We ran DFT (r2SCAN) on Mg3V2O8 (Cmce) and found that its average total dielectric constant (electronic + ionic) is 8.7, its average polar phonon energy is 81 meV and its average phonon energy ⟨ħω⟩ is 53 meV. Measurements on it find a static permittivity of 9.1 (orthorhombic, ceramic, at microwave frequency).
When CuMg2GaSe4 (I-42m) is calculated with DFT (r2SCAN), the average total dielectric constant (electronic + ionic) is 8.5, the average polar phonon energy is 36 meV and the average phonon energy ⟨ħω⟩ is 21 meV.
We ran DFT (r2SCAN) on HfZr3O8 (P1) and found that its average total dielectric constant (electronic + ionic) is 24.3, its average polar phonon energy is 78 meV and its average phonon energy ⟨ħω⟩ is 46 meV.